First-principles data

When TaWMo₂C₄ [P3m1] (under 4.5 GPa) is calculated with GGA-PBEsol, the DOS near E_F (about ±0.2 eV) is 0.337 states/eV per atom.
When LaCrMnC₂ [I-4m2] is calculated with r2SCAN meta-GGA, the size of the Cr NMR quadrupolar coupling C_Q is 12.1 MHz, the frequency of the uppermost Cr NQR line is 6.04 MHz, the EFG tensor eigenvalue V_zz for Mn is 5.35 ×10²¹ V/m², the EFG asymmetry parameter η at the Mn site is 0.00, the size of the Mn NMR quadrupolar coupling C_Q is 42.7 MHz and the frequency of the uppermost Mn NQR line is 12.8 MHz.
When WCo₃ [P-6m2] is calculated with r²SCAN+SOC, the magnetocrystalline anisotropy energy per unit volume is -6.19 MJ/m³ and the magnetic anisotropy energy (MAE) is -0.63 meV per magnetic atom.
We ran HSE06 hybrid DFT on Y₂Se₃ [C2/m] (+1.5% (001) biaxial strain) (remark: without LO-TO splitting) and found that its maximum zone-center phonon frequency (no LO-TO splitting) is 221 cm-1.
When MoSi2-type OsAl₂ is calculated with r2SCAN meta-GGA, the density is 9.82 g cm⁻³, the signed distance to the hull of all other phases (positive above) is -89 meV per atom and the cohesive energy of the solid is 5.72 eV per atom.
When TiMn₆Al₅ [Immm] is calculated with r2SCAN meta-GGA, the Drude plasma frequency is 3.89 eV, the root mean square (RMS) electron velocity on the Fermi surface is 4.20 ×10⁵ m/s, the bulk resistivity × electron mean free path is 17.7 ×10⁻¹⁶ Ω m², the smallest intraband plasma frequency is 3.33 eV, the highest plasma frequency ω_p in any direction is 4.20 eV and the ρλ product along the best axis is 15.3 ×10⁻¹⁶ Ω m².
We ran r2SCAN meta-GGA on IrPtSn₄ [P4/mmm] and found that its C11 is 172 GPa, its C12 is 96.6 GPa, its C13 is 91.6 GPa, its C33 is 172 GPa, its C44 is 39.5 GPa and its C66 is 41.1 GPa.
When conduction electrons in BiP₃O₉ [P2₁/c] is calculated with HSE06+SOC, the S at carrier concentration 1e+18 cm⁻³ and T = 900 K is -773 μV K⁻¹, the S at carrier concentration 1e+19 cm⁻³ and T = 900 K is -574 μV K⁻¹, the S at carrier concentration 1e+20 cm⁻³ and T = 900 K is -376 μV K⁻¹ and the S at carrier concentration 1e+21 cm⁻³ and T = 900 K is -176 μV K⁻¹.